Calculated properties

crystal  space group  theory  result
Co2TiGe  Fm-3m  r²SCAN  unit-cell volume 195.5 Å³; number of formula units Z 4; volume per atom 12.22 Å³
Pb5SnTe6  C2/m, no. 12  PET-MAD-S 1.6 (machine-learned potential)  cell volume 833.2 Å³; number of atoms in the cell 24
MgMn5Te6  P3m1, no. 156  SevenNet-0 (machine-learned potential)  cell volume (Z = 1) 393.0 Å³; volume per atom 32.75 Å³
TiNb3Te3I5  R3m  r2SCAN+rVV10  unit cell volume (hexagonal axes, Z = 3) 1057 Å³
CoCu5  Cmmm, no. 65  PET-OMat-S (machine-learned potential)  volume of the unit cell (12 atoms) 139.8 Å³; volume per atom 11.65 Å³
Ru4Rh3Pt2  C2/m  r²SCAN  volume of the conventional unit cell (18 atoms) 251.1 Å³
Si2GeO6  C222  rigid-ion Morse (force field)  unit cell volume 268.0 Å³; number of formula units Z 2; volume per atom 14.89 Å³
Al2B5N6P  R3m  GFN1-xTB (tight binding)  unit cell volume (hexagonal axes) 352.1 Å³; number of formula units Z 3
hexagonal Laves phase ZrAl2  -  PBEsol  cell volume V (Z = 4) 207.9 Å³
Nb3TaC3  Cmcm, no. 63  HSE06  cell volume V (Z = 4) 345.0 Å³
hexagonal La2O3  P-3m1, no. 164  PBEsol  conventional cell volume 79.95 Å³; number of formula units Z 1
HBO  R-3c, no. 167  PBE  cell volume (hexagonal axes, Z = 18) 996.3 Å³; volume per atom 18.45 Å³
ZnSe  R3m, no. 160  r²SCAN  unit cell volume (hexagonal axes) 409.5 Å³; number of atoms in the cell 18
Zn4Te3S  Cm, no. 8  PBEsol  volume of the unit cell 410.2 Å³; number of formula units Z 2; volume per atom 25.64 Å³
LiC  P6_3/mmc, no. 194  PBEsol  unit cell volume 43.83 Å³; number of atoms in the cell 4; volume per atom 10.96 Å³
Na4AlGa3O8  P1, no. 1  PBEsol  unit cell volume 208.2 Å³; number of formula units Z 1